When amorphous Ge37Si13Se31Te19 is calculated with HSE06 (remark: a learned potential made the glass), the calculated band gap Eg excluding band-tail states is 1.69 eV.